Calculated properties

| formula | symmetry | theory | relative mass loss Δm/m0 for the first H2 release step [%] |
|---|---|---|---|
| cubic NaSrNiH6 | F-43m | r²SCAN | 0.29 |